{"formula": "HfTe5", "sg": "Cmcm", "xc": "r²SCAN+rVV10", "luminous transmittance in daylight (10 nm film) [%]": 47, "−ε′/ε″ (633 nm)": 0.00, "reflectance (633 nm) [%]": 48, "reflectance difference between polarizations at 633 nm [points]": 33}